Computed values

formula	symmetry	theory	volume of the conventional unit cell (Z = 2) [Å³]	volume per atom [Å³]
CoSb2O6	P42/mnm	r2SCAN	202.7	11.26